{"formula": "monoclinic Sc2O3", "xc": "DFT-HSE06", "total spin moment [μB per formula unit]": 0.00}
{"formula": "monoclinic TiTa2Se4", "sg": "C2/m", "xc": "BEEF-vdW", "total spin moment [μB per formula unit]": 1.31}
{"formula": "tetragonal ZnMnSn", "sg": "P4/nmm", "xc": "DFT-r2SCAN", "remark": "not the ground state", "total spin moment [μB per formula unit]": 3.44}
{"formula": "K2GeAs2", "sg": "Ibam", "xc": "DFT-r2SCAN", "total spin moment [μB per formula unit]": 0.00}
{"formula": "rhombohedral CdGaPS", "sg": "R3m", "xc": "HSE06+D3", "total spin moment [μB per formula unit]": 0.00}
{"formula": "orthorhombic Cu2SiTe2Se", "sg": "Imm2", "xc": "r²SCAN+rVV10", "total spin moment [μB per formula unit]": 0.00}
{"formula": "tetragonal CaEuBe2O4", "sg": "I-4", "xc": "DFT-r2SCAN", "total spin moment [μB per formula unit]": 7.00}
{"formula": "tetragonal LaRh2Sn2", "sg": "P4/nmm", "xc": "DFT-PBE", "total spin moment [μB per formula unit]": 0.00}
{"formula": "rhombohedral LaFeO3", "sg": "R-3c", "xc": "DFT-PBEsol", "remark": "other calculations of this phase find no net moment", "total spin moment [μB per formula unit]": 2.92}
{"formula": "orthorhombic NaLi(BF4)2", "sg": "Pmma", "xc": "DFT-r2SCAN", "total spin moment [μB per formula unit]": 0.00}
{"formula": "trigonal Cd2SCl2", "sg": "P-3m1", "xc": "r²SCAN+rVV10", "total spin moment [μB per formula unit]": 0.00}
{"formula": "orthorhombic TbTiVN4", "sg": "Cmc21", "xc": "DFT-r2SCAN", "remark": "4f moments left out", "total spin moment [μB per formula unit]": 0.00}
{"formula": "orthorhombic ScPd2Au", "sg": "Pmmn", "xc": "r²SCAN+rVV10", "total spin moment [μB per formula unit]": 0.00}
{"formula": "FeSe", "sg": "Pnma", "xc": "DFT-r2SCAN", "total spin moment [μB per formula unit]": 0.00}
{"formula": "orthorhombic BaAl2Ge", "sg": "Pmmn", "xc": "DFT-r2SCAN", "total spin moment [μB per formula unit]": 0.00}
{"formula": "trigonal FeInGaAlO6", "sg": "P3m1", "xc": "r²SCAN+U", "total spin moment [μB per formula unit]": 0.00}
{"formula": "monoclinic Bi2MnScO6", "sg": "C2/c", "xc": "DFT-HSE06", "total spin moment [μB per formula unit]": 0.00}
{"formula": "hexagonal Mg4InCrO7", "sg": "P63/mmc", "xc": "PBE+U", "remark": "another spin order may be lower", "total spin moment [μB per formula unit]": 3.00}
{"formula": "triclinic Bi2MnPd3O8", "sg": "P-1", "xc": "r²SCAN+U", "total spin moment [μB per formula unit]": 3.48}
{"formula": "monoclinic PbZn16Ti7O32", "sg": "C2/m", "xc": "r²SCANh", "total spin moment [μB per formula unit]": 0.00}
{"formula": "tetragonal Li2SrGeTe4", "sg": "I-42m", "xc": "r²SCAN+rVV10", "total spin moment [μB per formula unit]": 0.00}
{"formula": "CsPt2Sb", "sg": "Pmmn", "xc": "r²SCAN+rVV10", "total spin moment [μB per formula unit]": 0.00}
{"formula": "orthorhombic MnGaGe", "sg": "Fmmm", "xc": "DFT-r2SCAN", "remark": "another spin order may be lower", "total spin moment [μB per formula unit]": 2.99}
{"formula": "monoclinic Ca8Gd15AuO32", "sg": "Cm", "xc": "DFT-r2SCAN", "remark": "the magnetic order is undecided", "total spin moment [μB per formula unit]": 47.00}
{"formula": "SrCaNb2O7", "sg": "Cmcm", "xc": "DFT-r2SCAN", "total spin moment [μB per formula unit]": 0.00}
{"formula": "triclinic MgNi8Zn11Ge4", "sg": "P1", "xc": "r²SCAN+rVV10", "total spin moment [μB per formula unit]": 0.00}
{"formula": "CrFe2S4", "sg": "P-1", "xc": "DFT-HSE06", "remark": "another spin order may be lower", "total spin moment [μB per formula unit]": 3.00}
{"formula": "hexagonal TiCo3", "sg": "P63/mmc", "xc": "DFT-r2SCAN", "remark": "doubtful", "total spin moment [μB per formula unit]": 2.90}
{"formula": "hexagonal Th7Ru3", "sg": "P63mc", "xc": "DFT-r2SCAN", "total spin moment [μB per formula unit]": 0.00}
{"formula": "tetragonal YSc3Mg2", "sg": "P4/mmm", "xc": "DFT-r2SCAN", "total spin moment [μB per formula unit]": 0.00}
{"formula": "monoclinic Mn6Se4TeS", "sg": "Cm", "xc": "vdW-DF2", "remark": "another spin order may be lower", "total spin moment [μB per formula unit]": 28.88}
{"formula": "HfWFe4", "sg": "F-43m", "xc": "DFT-r2SCAN", "total spin moment [μB per formula unit]": 9.12}